compound & symmetry & case & theory & remark & barrier to splitting gaseous H2O by a learned potential, which relaxed the structures [eV] & barrier to splitting adsorbed H2O by a learned potential, which relaxed the structures [eV] & transition-state energy for splitting H2O by a learned potential, which relaxed the structures [eV] \\
\hline
MgIrO4 & Cmmm & (010) surface & PET-MAD, on structures that it relaxed and DFT didn't & on (010), nearest to O & 0.74 & 1.46 & 0.74 \\